Computed values

formula  space group  functional  result
ZnCdHgO3  P1  LDA  cell volume 172.3 Å³; number of atoms in the cell 12
perovskite SmVO3  -  PBEsol  cell volume 219.7 Å³; number of atoms in the cell 20
AlPOSe3  P1  PBEsol  cell volume 140.4 Å³; number of formula units Z 1; volume per atom 23.41 Å³
W3Co2Al3  P-62m  HSE06  cell volume 113.1 Å³; number of atoms in the cell 8
AuSn3As2  Immm  r2SCAN  cell volume 281.9 Å³; number of atoms in the cell 12
MoSi2  F222  PBE  cell volume 649.9 Å³; number of formula units Z 16; volume per atom 13.54 Å³
CuAlSe2  Pmm2  PBEsol  cell volume 85.27 Å³; number of atoms in the cell 4
La8PtGe5  I-4  r2SCAN  cell volume 819.0 Å³; number of formula units Z 2; volume per atom 29.25 Å³
Sb2TiScO6  Pmm2  PBEsol  cell volume (Z = 1) 133.6 Å³; volume per atom 13.36 Å³
GeSi10C  P3m1  PBEsol  cell volume (Z = 1) 223.3 Å³
Zn2PI  P3m1  PBE+D3(BJ)  cell volume 101.1 Å³; number of atoms in the cell 4; volume per atom 25.28 Å³
KPbCo2Cl8  R-3  r2SCAN+U+rVV10  cell volume (hexagonal axes) 951.1 Å³; number of atoms in the cell 36